Computed values

Task: estimate the DFT-r2SCAN result for a chemically disordered alloy of LaLu0.125Sc0.875O3 (Pnma).
Answer: E_f -3.82 eV/atom

Task: estimate the DFT-r2SCAN result for NaTaO2 (P6_3/mmc).
Answer: E_f -2.46 eV/atom